Sc6Hf4C8Bi [R-3m, No. 166] was studied in r²SCAN, where its unit cell volume (hexagonal axes, Z = 3) equals 851.6 Å³.
BaBe2N2 [I4/mcm, No. 140] was studied in r²SCAN+rVV10, where its unit cell volume equals 266.2 Å³, its number of formula units Z equals 4 and its volume per atom equals 13.31 Å³.
Within BEEF-vdW, TaPt [Pmma, No. 51] is found to have a unit cell volume (4 atoms) of 66.49 Å³.
Ba3PbSn2O9 [P-3m1] was studied in SevenNet-0 (machine-learned potential), where its unit cell volume equals 229.5 Å³, its number of formula units Z equals 1 and its volume per atom equals 15.30 Å³.
Ba5Eu8Zn4O21 [I4/m, No. 87] was studied in r²SCAN, where its unit cell volume (Z = 2) equals 1127 Å³ and its volume per atom equals 14.83 Å³.
Within PET-OMAD-S (machine-learned potential), CaB2C2 [I4/mcm, No. 140] is found to have a unit cell volume (20 atoms) of 206.9 Å³ and a volume per atom of 10.35 Å³.
Within r²SCAN, GeSe2O6 [P21/c, No. 14] is found to have a unit cell volume (18 atoms) of 254.9 Å³.
ZrMoN2 [P-3m1, No. 164] was studied in GGA-PBEsol, where its unit cell volume equals 43.29 Å³, its number of formula units Z equals 1 and its volume per atom equals 10.82 Å³.
Zr3Si3N8 [C2, No. 5] was studied in r²SCAN, where its unit cell volume equals 333.1 Å³ and its number of atoms in the cell equals 28.
Within GGA-PBE, Sr2TiHfO6 [P4/mmm, No. 123] is found to have a unit cell volume of 133.1 Å³, a number of formula units Z of 1 and a volume per atom of 13.31 Å³.
Ni6SiGa [P4/mmm] was studied in r²SCAN+rVV10, where its unit cell volume (Z = 1) equals 85.13 Å³.
Within GGA-PBEsol, AgBSe2 [I-42d, No. 122] is found to have a unit cell volume of 297.5 Å³ and a number of formula units Z of 4.
Cu4HfS4 [I-42m, No. 121] was studied in r²SCAN+rVV10, where its unit cell volume equals 322.9 Å³ and its number of formula units Z equals 2.
Si5C3 [Cm] was studied in PET-MAD-S 1.6 (machine-learned potential), where its unit cell volume (16 atoms) equals 200.4 Å³.
Within r²SCAN+D3(BJ), C4H3F2N [Pbca] (remark: doubtful) is found to have a unit cell volume of 796.4 Å³ and a number of formula units Z of 8.
In5GaP6 [P3m1, No. 156] was studied in GGA-PBE, where its unit cell volume (Z = 1) equals 306.1 Å³.
Within GAM, Y2CuAgSn [Pm] (remark: doubtful: it relaxed to a cell whose proportions differ from the given one's by over 8%) is found to have a unit cell volume of 116.5 Å³ and a number of formula units Z of 1.
ZrIr2Cu [Pmmn, No. 59] was studied in r²SCAN, where its unit cell volume (Z = 2) equals 122.5 Å³.
Cs5SbSe4Cl2 [Amm2, No. 38] was studied in r²SCAN+rVV10, where its unit cell volume (Z = 2) equals 1019 Å³ and its volume per atom equals 42.47 Å³.
Li4Sr3Si2N6 [C2/m, No. 12] was studied in r²SCAN, where its unit cell volume (Z = 2) equals 365.4 Å³.
IrRuCuAl [F-43m, No. 216] was studied in WC, where its unit cell volume (Z = 4) equals 209.0 Å³.
Within PET-OMat-S (machine-learned potential), Ca2MgNiO6 [P4/mmm] is found to have a unit cell volume (10 atoms) of 115.9 Å³.
Within r²SCAN, LiCaLaWO6 [P-1, No. 2] is found to have a unit cell volume of 243.8 Å³ and a number of formula units Z of 2.
Cs4RbI5 [I4/mmm, No. 139] was studied in r²SCAN+rVV10, where its unit cell volume equals 1101 Å³ and its number of atoms in the cell equals 20.